| Compound | Space group | Theory | Remark | Net moment per formula unit [μB] |
|---|---|---|---|---|
| vanadium nickel silicide VNiSi | F-43m | DFT (PBEsol) | another spin order may be lower | 0.87 |
| Mg2MnZn | F-43m | r2SCAN meta-GGA | - | 4.0 |
| Cs8I8O48PoSn7 | P3 | r2SCANh | - | 0.00 |
| strontium uranium oxide Sr6UO8 | Fm-3m | r2SCAN meta-GGA | - | 0.00 |
| BrFYb | P4/nmm | r2SCAN+rVV10 | - | 0.00 |
| intermetallic CoCu4Al2 | R-3m | HSEsol | another spin order may be lower | 1.69 |
| intermetallic Ni5PdIn2 | I4/mmm | r2SCAN-L | another spin order may be lower | 1.49 |
| gadolinium ruthenium phosphide GdRuP | P4/nmm | r2SCAN meta-GGA | - | 0.00 |
| intermetallic Fe4PtPdNi2 | Cmmm | DFT-LDA | another spin order may be lower | 12.44 |
| Co2OS | P3m1 | DFT (PBE) | another spin order may be lower | 2.09 |
| sodium magnesium fluoride Na2Mg3F8 | Cmcm | r2SCAN+rVV10 | - | 0.00 |
| europium gold arsenide EuAuAs | P63/mmc | DFT (PBEsol) | - | 6.99 |
| Ti4Ga2N | P4/mmm | r2SCAN meta-GGA | - | 0.00 |
| intermetallic LuPtAl | P-62m | DFT (PBE) | - | 0.00 |
| AsB5N4Zr8 | P-3m1 | r2SCAN meta-GGA | - | 0.00 |
| lanthanum indium telluride LaInTe | P4/nmm | r2SCAN+rVV10 | - | 0.00 |
| titanium tungsten oxide Ti4W6O25 | Cmmm | r2SCAN+U | the magnetic order is undecided | 0.42 |
| intermetallic Cr5Ga3 | I4/mcm | DFT (PBEsol) | - | 0.00 |
| Ge5K2Mn3O14 | P-1 | PBE+U | another spin order may be lower | 4.99 |
| BLaN2 | P-1 | r2SCAN+rVV10 | - | 0.00 |
| iron tantalum sulfide FeTa3S6 | P6322 | rev-vdW-DF2 | - | 0.00 |
| tungsten rhenium boride WRe2B3 | P-62m | r2SCAN meta-GGA | - | 0.00 |
| calcium palladium carbide CaPd3C | Pm-3m | r2SCAN meta-GGA | - | 0.00 |
| intermetallic Ti3V2Fe4Sn3 | P-3m1 | r2SCAN meta-GGA | the magnetic order is undecided | 0.00 |